DFT results

LaMg2Pt (No. 63); DFT (r2SCAN); unit-cell volume 375.4 Å³; number of formula units Z 4